Simulation summary

When A-site-ordered perovskite strontium copper titanate (SrCu3Ti4O12) is calculated with r²SCAN, the constant-volume heat capacity at 50 K is 42 J/(mol K), the constant-volume heat capacity at 100 K is 140 J/(mol K), the constant-volume heat capacity at 200 K is 304 J/(mol K), the constant-volume heat capacity at 298 K is 386 J/(mol K), the constant-volume heat capacity at 600 K is 466 J/(mol K) and the constant-volume heat capacity at 1000 K is 486 J/(mol K).

We ran r²SCAN on ReAlGe [I4mm] and found that its constant-volume heat capacity at 50 K is 11.1 J/(mol K), its constant-volume heat capacity at 100 K is 35.7 J/(mol K), its constant-volume heat capacity at 200 K is 59.4 J/(mol K), its constant-volume heat capacity at 298 K is 66.9 J/(mol K), its constant-volume heat capacity at 600 K is 72.6 J/(mol K) and its constant-volume heat capacity at 1000 K is 74.1 J/(mol K).

We ran r2SCAN+U on BaFe3(PO4)3 [Imma] and found that its constant-volume heat capacity at 50 K is 46 J/(mol K), its constant-volume heat capacity at 100 K is 133 J/(mol K), its constant-volume heat capacity at 200 K is 253 J/(mol K), its constant-volume heat capacity at 298 K is 321 J/(mol K), its constant-volume heat capacity at 600 K is 416 J/(mol K) and its constant-volume heat capacity at 1000 K is 450 J/(mol K).

We ran r²SCAN on CuAu-ordered Ga₀.₅Al₀.₅As and found that its constant-volume heat capacity at 50 K is 11.6 J/(mol K), its constant-volume heat capacity at 100 K is 26.0 J/(mol K), its constant-volume heat capacity at 200 K is 40.4 J/(mol K), its constant-volume heat capacity at 298 K is 45.0 J/(mol K), its constant-volume heat capacity at 600 K is 48.6 J/(mol K) and its constant-volume heat capacity at 1000 K is 49.4 J/(mol K).

We ran r²SCAN on YNiGe₃ [Cmmm] and found that its constant-volume heat capacity at 50 K is 36.0 J/(mol K), its constant-volume heat capacity at 100 K is 78.5 J/(mol K), its constant-volume heat capacity at 200 K is 109.0 J/(mol K), its constant-volume heat capacity at 298 K is 117.0 J/(mol K), its constant-volume heat capacity at 600 K is 122.5 J/(mol K) and its constant-volume heat capacity at 1000 K is 124.0 J/(mol K).

When K2Zr(BO3)2 [R-3m] is calculated with r²SCAN, the constant-volume heat capacity at 50 K is 34 J/(mol K), the constant-volume heat capacity at 100 K is 91 J/(mol K), the constant-volume heat capacity at 200 K is 153 J/(mol K), the constant-volume heat capacity at 298 K is 187 J/(mol K), the constant-volume heat capacity at 600 K is 238 J/(mol K) and the constant-volume heat capacity at 1000 K is 258 J/(mol K).

When YAlSe₃ [Cmc2₁] is calculated with r2SCAN+rVV10, the constant-volume heat capacity at 50 K is 41.5 J/(mol K), the constant-volume heat capacity at 100 K is 78.5 J/(mol K), the constant-volume heat capacity at 200 K is 107.0 J/(mol K), the constant-volume heat capacity at 298 K is 116.0 J/(mol K), the constant-volume heat capacity at 600 K is 122.5 J/(mol K) and the constant-volume heat capacity at 1000 K is 124.0 J/(mol K).

We ran r²SCAN on KAg₃Mn(CN)₆ [P312] and found that its constant-volume heat capacity at 50 K is 112 J/(mol K), its constant-volume heat capacity at 100 K is 202 J/(mol K), its constant-volume heat capacity at 200 K is 301 J/(mol K), its constant-volume heat capacity at 298 K is 337 J/(mol K), its constant-volume heat capacity at 600 K is 371 J/(mol K) and its constant-volume heat capacity at 1000 K is 393 J/(mol K).